compound  space group  system  functional  remark  result
SnBeBaO4  Cm, no. 8  -  DFT-PBEsol  -  directionally averaged hole effective mass (harmonic mean) 2.658 mₑ
ordered MgSe0.8S0.2  Immm, no. 71  point defect N_S  r²SCAN with HSE06 band edges  further charges may be stable  no. of unpaired electrons for defect charge 0 1; no. of unpaired electrons for defect charge -1 0.00
VHfSrO5  C2/c, no. 15  -  DFT-HSE06  -  maximum magnitude of the atomic-sphere moment μ(V) 0.73 μB
NpCe3Sr4N8  R-3m, no. 166  -  DFT-r2SCAN  -  energy above the ground-state hull 8 meV per atom; cohesive energy (E_coh) 5.25 eV/atom; ρ 6.82 g/cm³; heat of formation with spin-orbit effects included -1.395 eV/atom
ordered Sn0.5Ge3.5C  I-4m2, no. 119  neutral point defect C_Ge (site 4 of 4), pure-element reservoirs, 50-atom supercell  PET-OMAD-S (machine-learned potential)  -  formation enthalpy 1.04 eV
RuSrO3  I4/mcm, no. 140  -  DFT-r2SCAN  -  Vzz(Sr) -4.66 ×10²¹ V/m²; ηQ(Sr) 0.00; absolute value of eQV_zz/h at the strontium nucleus 34.4 MHz; highest Sr NQR frequency 5.73 MHz; Vzz(Ru) 1.14 ×10²¹ V/m²; ηQ(Ru) 0.00
K2NaN3H6  P4_2/m, no. 84  -  DFT-r2SCAN  -  mean K Bader volume 21.0 Å^3; mean Na Bader volume 9.2 Å^3; mean N Bader volume 21.5 Å^3; mean H Bader volume 5.7 Å^3
SnAu2Sb  P4/mmm, no. 123  -  DFT-r2SCAN  -  average net Bader charge per Au atom -0.67 e; average net Bader charge per Sn atom 0.78 e; average net Bader charge per Sb atom 0.56 e